trigonal Nb3V8Au (space group P3m1, trigonal); DFT (r2SCAN) (remark: metallic, and in good metals electrons carry most of the heat); Pugh's ductility index (B/G) 2.71; speed of sound (longitudinal) 5.69 km/s; shear wave velocity 2.83 km/s; average sound velocity 3.18 km/s; Debye temperature T_D 384 K; glass limit of κ_lat 1.0 W/(m K)
chalcopyrite silver indium disulfide (space group I-42d, tetragonal); DFT (r2SCAN); Pugh's ductility index (B/G) 3.95; speed of sound (longitudinal) 4.04 km/s; shear wave velocity 1.76 km/s; average sound velocity 1.98 km/s; Debye temperature T_D 203 K; glass limit of κ_lat 0.50 W/(m K) [lab value: Debye temperature = 201 K (chalcopyrite)]
Sc2AuGa (space group P4/mmm); DFT (r2SCAN) (remark: metallic, and in good metals electrons carry most of the heat); Pugh's ductility index (B/G) 2.46; speed of sound (longitudinal) 4.40 km/s; shear wave velocity 2.26 km/s; average sound velocity 2.53 km/s; Debye temperature T_D 282 K; glass limit of κ_lat 0.69 W/(m K)
cubic La4Ge3 (space group I-43d, cubic); DFT (r2SCAN); Pugh's ductility index (B/G) 1.71; speed of sound (longitudinal) 3.86 km/s; shear wave velocity 2.21 km/s; average sound velocity 2.46 km/s; Debye temperature T_D 237 K; glass limit of κ_lat 0.48 W/(m K)
tetragonal Sr2Ga5Ge3 (space group P-4m2, tetragonal); DFT (r2SCAN) (remark: metallic, and in good metals electrons carry most of the heat); Pugh's ductility index (B/G) 2.54; speed of sound (longitudinal) 3.90 km/s; shear wave velocity 1.98 km/s; average sound velocity 2.22 km/s; Debye temperature T_D 237 K; glass limit of κ_lat 0.56 W/(m K)
trigonal CaMn2P2 (space group P-3m1, trigonal); DFT (r2SCAN); Pugh's ductility index (B/G) 1.39; speed of sound (longitudinal) 5.91 km/s; shear wave velocity 3.58 km/s; average sound velocity 3.96 km/s; Debye temperature T_D 439 K; glass limit of κ_lat 1.0 W/(m K)
rhombohedral Au2SnAs (space group R-3m, rhombohedral); DFT (r2SCAN) (remark: metallic, and in good metals electrons carry most of the heat); Pugh's ductility index (B/G) 4.67; speed of sound (longitudinal) 3.26 km/s; shear wave velocity 1.33 km/s; average sound velocity 1.51 km/s; Debye temperature T_D 162 K; glass limit of κ_lat 0.43 W/(m K)
monoclinic barium stannate trihydrate (BaSn(OH)6) (space group P2_1/c, monoclinic); DFT (r2SCAN); Pugh's ductility index (B/G) 1.95; speed of sound (longitudinal) 4.24 km/s; shear wave velocity 2.34 km/s; average sound velocity 2.61 km/s; Debye temperature T_D 357 K; glass limit of κ_lat 1.0 W/(m K)
monoclinic Zr3Cu4Al2 (space group C2/m, monoclinic); DFT (r2SCAN) (remark: metallic, and in good metals electrons carry most of the heat); Pugh's ductility index (B/G) 2.38; speed of sound (longitudinal) 5.50 km/s; shear wave velocity 2.85 km/s; average sound velocity 3.19 km/s; Debye temperature T_D 374 K; glass limit of κ_lat 0.96 W/(m K)
hexagonal Tb3FeAlS7 (space group P6_3, hexagonal); DFT (r2SCAN); Pugh's ductility index (B/G) 1.98; speed of sound (longitudinal) 4.64 km/s; shear wave velocity 2.55 km/s; average sound velocity 2.84 km/s; Debye temperature T_D 309 K; glass limit of κ_lat 0.72 W/(m K)
orthorhombic CsFeF4 (space group Pmma, orthorhombic); r2SCAN+U; Pugh's ductility index (B/G) 1.81; speed of sound (longitudinal) 4.40 km/s; shear wave velocity 2.48 km/s; average sound velocity 2.76 km/s; Debye temperature T_D 321 K; glass limit of κ_lat 0.80 W/(m K)
orthorhombic ScNbC (space group Pmmn, orthorhombic); DFT (r2SCAN) (remark: metallic, and in good metals electrons carry most of the heat); Pugh's ductility index (B/G) 1.52; speed of sound (longitudinal) 6.67 km/s; shear wave velocity 3.95 km/s; average sound velocity 4.38 km/s; Debye temperature T_D 520 K; glass limit of κ_lat 1.3 W/(m K)
hexagonal LaMgAg2 (space group P6_3/mmc, hexagonal); DFT (r2SCAN) (remark: metallic, and in good metals electrons carry most of the heat); Pugh's ductility index (B/G) 2.67; speed of sound (longitudinal) 3.72 km/s; shear wave velocity 1.86 km/s; average sound velocity 2.08 km/s; Debye temperature T_D 215 K; glass limit of κ_lat 0.50 W/(m K)
Ca2MnVO7 (space group Cm); r2SCAN+U; Pugh's ductility index (B/G) 2.59; speed of sound (longitudinal) 6.23 km/s; shear wave velocity 3.14 km/s; average sound velocity 3.52 km/s; Debye temperature T_D 430 K; glass limit of κ_lat 1.2 W/(m K)
orthorhombic BaLaAuS3 (space group Cmcm, orthorhombic); r2SCAN+rVV10; Pugh's ductility index (B/G) 2.21; speed of sound (longitudinal) 3.78 km/s; shear wave velocity 2.01 km/s; average sound velocity 2.24 km/s; Debye temperature T_D 227 K; glass limit of κ_lat 0.50 W/(m K)
rhombohedral KSb(PO4)2 (space group R-3, rhombohedral); DFT (r2SCAN); Pugh's ductility index (B/G) 0.98; speed of sound (longitudinal) 4.43 km/s; shear wave velocity 2.91 km/s; average sound velocity 3.19 km/s; Debye temperature T_D 394 K; glass limit of κ_lat 0.98 W/(m K)
orthorhombic Zr2Zn3In3 (space group Pmmm, orthorhombic); DFT (r2SCAN) (remark: metallic, and in good metals electrons carry most of the heat); Pugh's ductility index (B/G) 1.56; speed of sound (longitudinal) 4.81 km/s; shear wave velocity 2.82 km/s; average sound velocity 3.13 km/s; Debye temperature T_D 349 K; glass limit of κ_lat 0.82 W/(m K)
Ir5Pt4 (space group I4/mmm); DFT (r2SCAN) (remark: metallic, and in good metals electrons carry most of the heat); Pugh's ductility index (B/G) 2.32; speed of sound (longitudinal) 4.82 km/s; shear wave velocity 2.52 km/s; average sound velocity 2.82 km/s; Debye temperature T_D 343 K; glass limit of κ_lat 0.91 W/(m K)
Hf4CuGa3 (space group Pmm2); DFT (r2SCAN) (remark: metallic, and in good metals electrons carry most of the heat); Pugh's ductility index (B/G) 2.04; speed of sound (longitudinal) 4.44 km/s; shear wave velocity 2.42 km/s; average sound velocity 2.70 km/s; Debye temperature T_D 305 K; glass limit of κ_lat 0.75 W/(m K)
C20H10La2O18 (space group P-1); r2SCAN+rVV10; Pugh's ductility index (B/G) 2.58; speed of sound (longitudinal) 5.25 km/s; shear wave velocity 2.65 km/s; average sound velocity 2.97 km/s; Debye temperature T_D 401 K; glass limit of κ_lat 1.2 W/(m K)
orthorhombic CaYCuSi3 (space group Fmmm, orthorhombic); DFT (r2SCAN) (remark: metallic, and in good metals electrons carry most of the heat); Pugh's ductility index (B/G) 1.34; speed of sound (longitudinal) 6.67 km/s; shear wave velocity 4.08 km/s; average sound velocity 4.50 km/s; Debye temperature T_D 500 K; glass limit of κ_lat 1.1 W/(m K)
orthorhombic magnesium orthogermanate (Mg2GeO4) (space group Imma, orthorhombic); DFT (r2SCAN); Pugh's ductility index (B/G) 1.95; speed of sound (longitudinal) 8.04 km/s; shear wave velocity 4.43 km/s; average sound velocity 4.94 km/s; Debye temperature T_D 675 K; glass limit of κ_lat 2.0 W/(m K) [lab value: Mg2GeO4 (olivine structure, Pnma): longitudinal speed of sound = 7.31 km/s (polycrystal, bulk density 4.038 g/cm3), transverse speed of sound = 4.16 km/s (polycrystal, bulk density 4.038 g/cm3)]
trigonal Zn4CoO5 (space group P3m1, trigonal); r2SCAN+U; Pugh's ductility index (B/G) 3.70; speed of sound (longitudinal) 6.01 km/s; shear wave velocity 2.68 km/s; average sound velocity 3.02 km/s; Debye temperature T_D 395 K; glass limit of κ_lat 1.2 W/(m K)
rhombohedral PdPtTe3 (space group R-3m, rhombohedral); r2SCAN+rVV10 (remark: metallic, and in good metals electrons carry most of the heat); Pugh's ductility index (B/G) 1.88; speed of sound (longitudinal) 3.39 km/s; shear wave velocity 1.89 km/s; average sound velocity 2.11 km/s; Debye temperature T_D 218 K; glass limit of κ_lat 0.48 W/(m K)
monoclinic Tm2Mo2C3 (space group C2/m, monoclinic); DFT (r2SCAN) (remark: metallic, and in good metals electrons carry most of the heat); Pugh's ductility index (B/G) 1.91; speed of sound (longitudinal) 5.60 km/s; shear wave velocity 3.11 km/s; average sound velocity 3.47 km/s; Debye temperature T_D 425 K; glass limit of κ_lat 1.1 W/(m K)
monoclinic Y4IrTe2S (space group P2/m, monoclinic); r2SCAN+rVV10 (remark: metallic, and in good metals electrons carry most of the heat); Pugh's ductility index (B/G) 1.90; speed of sound (longitudinal) 4.28 km/s; shear wave velocity 2.38 km/s; average sound velocity 2.65 km/s; Debye temperature T_D 266 K; glass limit of κ_lat 0.57 W/(m K)
rhombohedral Mg2MnWO6 (space group R3, rhombohedral); r2SCAN+U; Pugh's ductility index (B/G) 2.15; speed of sound (longitudinal) 6.39 km/s; shear wave velocity 3.42 km/s; average sound velocity 3.82 km/s; Debye temperature T_D 514 K; glass limit of κ_lat 1.5 W/(m K)
trigonal SrZnCoF6 (space group P-31c, trigonal); r2SCAN+U; Pugh's ductility index (B/G) 2.89; speed of sound (longitudinal) 5.11 km/s; shear wave velocity 2.48 km/s; average sound velocity 2.79 km/s; Debye temperature T_D 343 K; glass limit of κ_lat 0.95 W/(m K)
rhombohedral Rb3H6TeO6Cl3 (space group R-3c, rhombohedral); DFT (r2SCAN); Pugh's ductility index (B/G) 2.35; speed of sound (longitudinal) 3.11 km/s; shear wave velocity 1.62 km/s; average sound velocity 1.81 km/s; Debye temperature T_D 210 K; glass limit of κ_lat 0.53 W/(m K)
CoPt2 (space group P-3m1); DFT (r2SCAN) (remark: metallic, and in good metals electrons carry most of the heat); Pugh's ductility index (B/G) 2.54; speed of sound (longitudinal) 4.50 km/s; shear wave velocity 2.29 km/s; average sound velocity 2.56 km/s; Debye temperature T_D 316 K; glass limit of κ_lat 0.86 W/(m K)
tetragonal Ca4BiSbS (space group I4mm, tetragonal); r2SCAN+rVV10; Pugh's ductility index (B/G) 1.60; speed of sound (longitudinal) 4.42 km/s; shear wave velocity 2.58 km/s; average sound velocity 2.86 km/s; Debye temperature T_D 271 K; glass limit of κ_lat 0.54 W/(m K)
tetragonal Zr2CoNiSb2 (space group I-42d, tetragonal); DFT (r2SCAN) (remark: metallic, and in good metals electrons carry most of the heat); Pugh's ductility index (B/G) 1.84; speed of sound (longitudinal) 5.49 km/s; shear wave velocity 3.08 km/s; average sound velocity 3.43 km/s; Debye temperature T_D 384 K; glass limit of κ_lat 0.92 W/(m K)